Simulation summary

tetragonal Rb3VSe4 in I-42m, tetragonal | PET-OMat-S (machine-learned potential) | unit cell volume (Z = 2) 718.7 Å³ | volume per atom 44.92 Å³
hexagonal lutetium monotelluride in P6_3/mmc, hexagonal | GGA-PBEsol | unit cell volume 105.4 Å³ | number of atoms in the cell 4 | volume per atom 26.34 Å³
cubic InB3N4 in P-43m, cubic | GGA-PBE | unit cell volume 65.32 Å³ | number of atoms in the cell 8
trigonal Y2CN2O2 in P-3m1, trigonal | MACE-MPA-0 (machine-learned potential) | unit cell volume 99.98 Å³ | number of formula units Z 1 | volume per atom 14.28 Å³
monoclinic Y2V4Si3C3 in C2/c, monoclinic | r2SCAN meta-GGA | unit cell volume 635.5 Å³ | number of atoms in the cell 48
monoclinic Zn8S6TeSe in Pm, monoclinic | PET-OMAD-S (machine-learned potential) | unit cell volume 329.8 Å³ | number of atoms in the cell 16
hexagonal Na2Au3Si4O8 in P6/mmm, hexagonal | r2SCAN meta-GGA | unit cell volume 294.3 Å³ | number of atoms in the cell 17 | volume per atom 17.31 Å³
tetragonal ZrZn2In in P4/mmm, tetragonal | r2SCAN meta-GGA | unit cell volume 72.40 Å³ | number of atoms in the cell 4
tetragonal TiNbMo6 in P4/mmm, tetragonal | r2SCAN meta-GGA | unit cell volume 126.7 Å³ | number of formula units Z 1 | volume per atom 15.84 Å³
monoclinic Sr2PbTiO6 in P2_1/c, monoclinic | r2SCAN meta-GGA | unit cell volume (20 atoms) 265.2 Å³
monoclinic boron sulfide in P2_1/c, monoclinic | r²SCAN+D3 | unit cell volume (Z = 8) 791.6 Å³ | volume per atom 19.79 Å³
MgCdHg3S5 in R3m | r2SCAN meta-GGA | unit cell volume (hexagonal axes, 30 atoms) 756.3 Å³